Simulation summary

1. monoclinic Na₂MnScTe₄ in P2/m, No. 10: r2SCAN+rVV10 Mn 3d PDOS per atom integrated over occupied states 5.4, DOS-weighted average of E − E$_{F}$ over occupied Mn 3d states -3.42 eV, Sc 3d PDOS per atom integrated over occupied states 1.7, Te 5s PDOS per atom integrated over occupied states 1.8, DOS-weighted average of E − E$_{F}$ over occupied Te 5s states -10.77 eV, Te 5p PDOS per atom integrated over occupied states 4.9
2. monoclinic TlGaS$_{2}$: r2SCAN+rVV10 energy above the convex hull 0.0 meV per atom, E$_{coh}$ per atom 3.65 eV atom⁻¹, ρ 5.71 g/cm3, formation energy E$_{f}$ calculated with spin–orbit coupling (SOC) -0.729 eV atom⁻¹ [experiment: density 5.72 g/cm³ (single crystal, 293 K)]
3. tetragonal Sr$_{2}$IrO$_{4}$ in I4/mmm: HSE06 calculated single-spin-channel band gap 1.37 eV
4. CsNbN2 in Fd-3m: r2SCAN shear modulus 33.7 GPa, E 91.2 GPa, negative ratio of transverse to axial strain 0.35, ρ 4.79 g/cm3, bulk modulus −V(∂P/∂V) 104 GPa, elastic anisotropy (universal index) 0.73
5. CsRb2LaBr6 in P21/c: r2SCAN+rVV10 shortest La–Br distance 2.93 Å, shortest Rb–Br distance 3.39 Å, shortest Cs–Br distance 3.46 Å
6. monoclinic HoIrF$_{7}$ in P2$_{1}$: r2SCAN average volume per atom 14.0 Å³/atom
7. hexagonal La₃AgSnS₇ in P6₃, No. 173: r2SCAN electron DOS effective mass 3.1 m_e, CB effective density of states at 300 K 1.3e+20 per cm³, energy separation to the next conduction band 0.12 eV, effective mass (holes) 1.4 m_e, m*$_{DOS}$,h 2.3 m_e, valence band effective density of states N$_{v}$ at 300 K 8.5e+19 per cm³
8. monoclinic Ag₂ZnSnTeS₃ in Cm, electron carriers: r2SCAN with spin–orbit coupling (remark: The undoped crystal's own electrons and holes change the coefficient by 10 μV/K or more up to 10¹⁸ per cm³ at 600 K and up to 10¹⁹ at 900 K, and the second set's often at heavier doping and lower temperature too. Those values hang on the gap, and on giving electrons and holes the same relaxation time. r2SCAN usually makes a gap too narrow. HSE06 gives these bands a gap of 0.89 eV) thermopower at 900 K for a doping level of 1e+18 cm⁻³ -121 μV/K, thermopower at 900 K for a doping level of 1e+19 cm⁻³ -166 μV/K, thermopower at 900 K for a doping level of 1e+20 cm⁻³ -117 μV/K
9. monoclinic C$_{13}$H$_{18}$N$_{2}$OS in Cc: HSE06 calculated smallest direct gap 4.20 eV, calculated E$_{gap}$ with SO coupling 4.18 eV
10. monoclinic LaBi$_{5}$O$_{9}$ in Cm: r2SCAN with spin–orbit coupling ratio of electrical conductivity to relaxation time at 900 K without doping 0.00049 ×10¹⁸ per Ω m s
11. hexagonal KSrBi in P6$_{3}$/mmc: WC formation energy -0.82 eV atom⁻¹
12. RbGeVBr6 in P312: r2SCAN+U+rVV10 conduction-band effective mass 4.90 m_e
13. chalcopyrite MgSnSb$_{2}$, Al$_\text{Sn}$ center, growth conditions most conducive to defect formation: r2SCAN+rVV10 with HSE06 band edges ΔH$_{f}$ (E$_{F}$ = E$_{VBM}$ + E$_{g}$/2) 0.23 eV
14. monoclinic Cd$_{3}$Be$_{2}$STe$_{4}$ in Cm, applied [010]–[100] shear of +4.5%: HISS calculated energy band gap 2.31 eV
15. CuAlSeS in I212121: r2SCAN+rVV10 shear modulus 34 GPa, E 90 GPa
16. CuGaS2 in Pmn21: HSE06 with spin–orbit coupling intrinsic Seebeck coefficient at 600 K with DOS scattering -606 μV/K, intrinsic Seebeck coefficient at 900 K with DOS scattering -406 μV/K